Calculated properties

HSE06 run on LiNO2·H2O (#14) finished: ε_inf = 2.15, refractive index n = 1.47, Δn = 0.193, sub-bandgap reflectance = 0.036, α_el = 4.52 Å³ per formula unit
HSE06 run on Rb2CuV2O4(PO4)2 (#14) finished: ε_inf = 2.88, refractive index n = 1.70, Δn = 0.042, sub-bandgap reflectance = 0.067, α_el = 24.8 Å³ per formula unit
HSE06 run on Sr4AlNbO8 (P21/c) finished: ε_inf = 3.48, refractive index n = 1.86, Δn = 0.022, sub-bandgap reflectance = 0.091, α_el = 22.0 Å³ per formula unit
r2SCAN+rVV10 and PBEsol+U run on Bi6MnSe10 (R-3m) finished: ε_inf = 17.5, ionic permittivity = 35.7, refractive index n = 4.18, Δn = 0.776, sub-bandgap reflectance = 0.377, α_el = 95.9 Å³ per formula unit
HSE06 run on BiTaO4 (Pnc2) finished: ε_inf = 5.15, refractive index n = 2.27, Δn = 0.231, sub-bandgap reflectance = 0.151, α_el = 11.4 Å³ per formula unit
r2SCAN and r2SCAN+rVV10 run on AgAl3As2Te2 (#115) finished: ε_inf = 8.00, ionic permittivity = 1.80, refractive index n = 2.83, Δn = 0.072, sub-bandgap reflectance = 0.228, α_el = 35.1 Å³ per formula unit
r2SCAN run on elpasolite Rb2KInF6 (remark: has imaginary modes) finished: ε_inf = 2.02, refractive index n = 1.42, Δn = 0.000, sub-bandgap reflectance = 0.030, α_el = 11.5 Å³ per formula unit, ω_LO,max = 517 cm-1
r2SCAN and r2SCAN+rVV10 run on α-GaTe finished: ε_inf = 8.66, ionic permittivity = 2.06, refractive index n = 2.94, Δn = 0.359, sub-bandgap reflectance = 0.243, α_el = 10.4 Å³ per formula unit; vs lab value: electronic permittivity 6.2